compound	space group	theory	result
AsSb	P4/mmm	PET-OMat-S (machine-learned potential)	unit-cell volume (Z = 1) 51.37 Å³; volume per atom 25.69 Å³
m-HfO2	-	revTPSS	cell volume V (Z = 4) 137.2 Å³
AlGa3P4	R3m	SevenNet-0 (machine-learned potential)	cell volume (hexagonal axes) 501.0 Å³; number of formula units Z 3
MnCu3Fe6Al6	C2	DFT-PBEsol	unit cell volume (32 atoms) 369.6 Å³
Li3VO4	Pmn21	MACE-MPA-0 (machine-learned potential)	unit cell volume (16 atoms) 178.6 Å³
orthorhombic C4Hf3W	Cmmm, #65	DFT-r2SCAN	cell volume 189.0 Å³; number of atoms in the cell 16
monoclinic ordered Rb1.5Na0.5PuSe3	C2/m, #12	r2SCAN+rVV10	unit cell volume (24 atoms) 741.6 Å³; volume per atom 30.90 Å³
Hf2SnSb3	P-4m2	r2SCAN+SOC	cell volume V (Z = 1) 142.7 Å³; volume per atom 23.78 Å³
triclinic ordered Hg0.5Zn0.5Se0.125S0.125Te0.75	P1, #1	DFT-r2SCAN	volume of the unit cell (16 atoms) 479.6 Å³
trigonal Ge3O8Si	P3221, #154	DFT-HSE06	unit cell volume 496.1 Å³; number of formula units Z 3
Ag5Si	Amm2	PET-MAD-S 1.6 (machine-learned potential)	unit cell volume (12 atoms) 202.8 Å³
SrRuGe	P4/nmm	DFT-r2SCAN	unit cell volume 139.1 Å³; number of atoms in the cell 6; volume per atom 23.19 Å³
monoclinic Cs2F4O2Ru	C2/m, #12	DFT-r2SCAN	volume of the conventional unit cell (Z = 2) 335.9 Å³
orthorhombic BaS3V	Cmcm, #63	r2SCAN+U+rVV10	volume of the unit cell (20 atoms) 476.4 Å³; volume per atom 23.82 Å³
Cu	-	BLYP	unit-cell volume 50.76 Å³; number of atoms in the cell 4
orthorhombic MgMn4Te5	Cmcm, #63	r2SCAN+rVV10	unit cell volume 979.6 Å³; number of atoms in the cell 40; volume per atom 24.49 Å³
monoclinic Nb2OTe2	P21/m, #11	r2SCAN+rVV10	unit cell volume 1354 Å³; number of atoms in the cell 60
orthorhombic In4P3Sb	Amm2, #38	DFT (LDA)	unit cell volume 431.9 Å³; number of formula units Z 2
Zn2Nb2Te5	P1	r2SCAN+rVV10	cell volume V (45 atoms) 1197 Å³
cubic Ga	Pm-3n, #223	rMS-RPBEl	unit cell volume 145.4 Å³; number of atoms in the cell 8; volume per atom 18.18 Å³
rhombohedral CdPb3Se4	R-3m, #166	PET-OMat-S (machine-learned potential)	cell volume V (hexagonal axes, Z = 3) 680.4 Å³; volume per atom 28.35 Å³
δ-CsI3Pb	Pnma, #62	r2SCAN+rVV10	unit cell volume (20 atoms) 888.0 Å³; volume per atom 44.40 Å³
orthorhombic Ni4SiSr	Cccm, #66	DFT-r2SCAN	unit cell volume (24 atoms) 340.1 Å³; volume per atom 14.17 Å³
monoclinic CuSr2	C2/m, #12	DFT-r2SCAN	unit cell volume (12 atoms) 452.4 Å³
half-Heusler AuMgSn	F-43m, #216	PBEsol+SOC	cell volume 262.4 Å³; number of atoms in the cell 12
tetragonal SiTi2	I4/mcm, #140	DFT-r2SCAN	unit cell volume (Z = 4) 185.1 Å³
Ta2Ru	P4/mmm	optB86b-vdW	cell volume (Z = 2) 98.71 Å³
monoclinic Ag3F8	P21/c, #14	r2SCAN+rVV10	unit-cell volume 285.3 Å³; number of atoms in the cell 22
monoclinic NiS2Se2Ti2	Cm, #8	PET-OMat-S (machine-learned potential)	conventional cell volume 242.3 Å³; number of formula units Z 2
tetragonal S	I4/mmm, #139	r2SCAN+D3(BJ)	unit-cell volume 88.22 Å³; number of atoms in the cell 4; volume per atom 22.05 Å³
rhombohedral Ce3MgRb3S8	R-3m, #166	r2SCAN+rVV10	unit cell volume (hexagonal axes) 1310 Å³; number of formula units Z 3
InAlP2	P-4m2	PET-OMat-S (machine-learned potential)	unit cell volume (4 atoms) 93.73 Å³